Computed values

r2SCAN meta-GGA gives cubic La4MgFe [F-43m] a log moment slope with log volume of 1.68 and a hydrostatic bulk modulus of 29.6 GPa.
r2SCAN meta-GGA predicts that Eu2Au2Sn5 [P21/m] has a states at the Fermi level of 0.45 per eV per atom.
r2SCAN meta-GGA predicts that hexagonal CaRh6Ge4 [P-6m2] has a field gradient Vzz (Ca) of -1.27 ×10²¹ V/m², a field gradient's asymmetry (Ca) of 0.00, a quadrupole coupling size (Ca) of 1.26 MHz and a highest NQR line (Ca) of 0.269 MHz.
r2SCAN with HSE06 band edges gives Si(Be) in monoclinic Na2BeSiO4 [P2_1/c] (under the most favorable growth conditions for the defect) (remark: further charges may be stable) a formation energy with Fermi level at valence band top (charge +2) of -5.86 eV, a formation energy with Fermi level at valence band top (charge +1) of -1.18 eV and a formation energy with Fermi level at valence band top (charge 0) of 3.27 eV.
r2SCAN meta-GGA gives orthorhombic Nb2VGe6 [C222] (remark: metallic, and in good metals electrons carry most of the heat) a bulk over shear modulus of 1.26, a longitudinal sound speed of 6.11 km/s, a transverse sound speed of 3.79 km/s, a mean sound speed of 4.18 km/s, a Debye temperature of 497 K and a minimum lattice thermal conductivity of 1.2 W/(m K).
a dielectric-dependent hybrid+SOC predicts that a KNbO3/SrZrO3 heterostructure, (001) orientation, at the in-plane lattice constant of PrScO3 (remark: this method failed a lab check: barrier for electrons) has an electron barrier from the first layer into the second of 2.482 eV.
LAK predicts that cubic Pb3SnO [Pm-3m] has a density of states within about 0.2 eV of the Fermi level of 0.218 states/eV per atom.
r2SCAN meta-GGA predicts that cubic V6CoNi [Pm-3] has a bulk modulus of 222 GPa.
r2SCAN meta-GGA gives trigonal Ti4CSb2P [P-3m1] a wavelength (dip in reflectance) of 480 nm and a reflectance (dip in reflectance) of 43 %.
r2SCAN meta-GGA gives trigonal LaHfSbO6 [P312] a static dielectric constant of 17.
r2SCAN with HSE06 band edges predicts that Mg(Cu) in monoclinic Cu2HgSiSe3S [Cm] (under the most favorable growth conditions for the defect) has a formation energy with Fermi level at valence band top (charge +1) of 0.00 eV and a formation energy with Fermi level at valence band top (charge 0) of 1.07 eV.
r2SCAN meta-GGA predicts that orthorhombic YMn6Al6 [Imm2] has a log moment slope with log volume of 1.05 and a hydrostatic bulk modulus of 86.8 GPa.
r2SCAN meta-GGA gives Pd5Si [P-62m] a computed band gap of 0.0 eV.
r2SCAN+rVV10 predicts that triclinic C16H16CuN2O5 [P-1] has a magnetic moment of 0.0 μB/atom.
r2SCAN+rVV10 gives Na3YbCl6 [R3] a mean Bader charge (Na) of 0.89 e, a mean Bader charge (Yb) of 2.07 e and a mean Bader charge (Cl) of -0.79 e.
DFT (PBEsol) predicts that orthorhombic NbWMoC3 [Amm2] has a resistivity at 300 K of 25 μΩ cm.